When Ag₃TaTe₄ (P-43m) (temperature: 900, bands: hse06, carriers: electrons, doping: 19) is calculated with strained cells' levels (r2SCAN, without spin-orbit coupling), the electrons' deformation potential is 2.2 eV.